Crystal & Space group & System & Functional & Remark & Magnetic moment per atom [Bohr magnetons per atom] & measured \\
\hline
C18H28CoN14O2S2 & P-1 & - & r2SCAN+rVV10 & - & 0.0 & - \\
matlockite-type barium fluoroiodide & - & - & HSE06 & - & 0.0 & - \\
lanthanum bismuth oxide La₆BiO₁₂ & R3̄, #148 & - & r²SCAN & - & 0.1 & - \\
VInSbF₆ & P3, #143 & - & PBEsol+U+SOC & - & 0.3 & - \\
intermetallic Zr₂Co & I4/mcm, #140 & - & r²SCAN & - & 0.0 & - \\
HgMn₃S₂Te₂ & R3m, #160 & - & LDA & not the ground state & 1.8 & - \\
intermetallic Co₇Ag & P6̄m2, #187 & +2.4% uniaxial strain along [11-20], other dimensions held & PBEsol & - & 1.4 & - \\
Bi2Ti2O7 & Fd-3m & - & r²SCAN & - & 0.0 & - \\
niobium molybdenum sulfide NbMoS₄ & P6̄m2, #187 & - & r2SCAN+rVV10 & - & 0.0 & - \\
Ti3Mn2Hg & P4/mmm & - & r²SCAN & - & 0.0 & - \\
manganese chromium boride Mn₂CrB₆ & P6/mmm, #191 & - & rSCAN & - & 0.8 & - \\
iron aluminum silicide Fe₅Al₄Si & P4/mmm, #123 & -1.5% biaxial strain in the (110) plane & optB86b-vdW & - & 0.2 & - \\
SrN₂ (strontium diazenide) & I4/mmm, #139 & - & r²SCAN & - & 0.0 & - \\
calcium thorium plutonium nitride Ca₃Th₂PuN₆ & C2/m, #12 & - & r²SCAN & - & 0.0 & - \\
spinel MnFe2O4 & Fd-3m & - & r2SCAN+U & - & 0.7 & saturation moment per atom = 0.657 μB (spinel, approximate) \\
Ti5Nb3B8C4 & R-3m & - & r²SCAN & - & 0.0 & - \\